DFT results

crystal; symmetry; functional; remark; bulk-to-shear modulus ratio; speed of sound (longitudinal) [km s⁻¹]; transverse wave speed c_T [km s⁻¹]; average elastic wave velocity v_m [km s⁻¹]; Θ_D [K]; minimum lattice thermal conductivity κ_min [W m⁻¹ K⁻¹]
orthorhombic InTmBa₂Se₅; No. 36; r2SCAN+rVV10; -; 1.74; 3.48; 1.99; 2.21; 213; 0.44
orthorhombic Mn₂VB₄; No. 71; r²SCAN; metallic, and in good metals electrons carry most of the heat; 1.16; 9.63; 6.10; 6.71; 994; 3.0
orthorhombic InLa₄Ge₃; No. 25; r²SCAN; metallic, and in good metals electrons carry most of the heat; 1.69; 4.14; 2.38; 2.64; 258; 0.53
orthorhombic AlRhSc; No. 62; r²SCAN; metallic, and in good metals electrons carry most of the heat; 3.35; 5.63; 2.60; 2.93; 340; 0.91
rhombohedral TaFeMn₂O₆; No. 146; r2SCAN+U; -; 2.41; 6.56; 3.39; 3.80; 506; 1.5
hexagonal GaMn₄MgC₂; No. 187; r²SCAN; metallic, and in good metals electrons carry most of the heat; 1.45; 6.50; 3.89; 4.31; 559; 1.5
V(SeO3)2; P21/c; r2SCAN+U; -; 1.45; 4.04; 2.42; 2.68; 324; 0.81
hexagonal Ti₆BBi₂; No. 189; r²SCAN; metallic, and in good metals electrons carry most of the heat; 1.72; 5.25; 3.00; 3.34; 383; 0.93
Zr3Sb; I-4; r²SCAN; metallic, and in good metals electrons carry most of the heat; 2.11; 5.04; 2.72; 3.03; 317; 0.72
monoclinic In₄Rh₂Ba₃; No. 12; r²SCAN; metallic, and in good metals electrons carry most of the heat; 2.81; 2.88; 1.42; 1.59; 153; 0.33
trigonal Zn₂Cu₂Ca₃P₄; No. 164; r²SCAN; -; 1.44; 6.07; 3.65; 4.03; 453; 1.1
Fe2Pt9Ga; P4/mmm; r²SCAN; metallic, and in good metals electrons carry most of the heat; 2.83; 4.47; 2.19; 2.46; 299; 0.82
hexagonal SnMn₃O₈; No. 186; r2SCAN+U; -; 1.90; 6.88; 3.83; 4.26; 571; 1.6
rhombohedral Fe₈TiY₃; No. 160; r²SCAN; metallic, and in good metals electrons carry most of the heat; 1.97; 5.30; 2.92; 3.25; 386; 0.98
monoclinic Zr₃Sc₂Ge₄; No. 14; r²SCAN; metallic, and in good metals electrons carry most of the heat; 1.80; 5.65; 3.19; 3.55; 391; 0.92
orthorhombic PtBa₂Si₃; No. 25; r²SCAN; metallic, and in good metals electrons carry most of the heat; 1.72; 4.43; 2.53; 2.81; 284; 0.61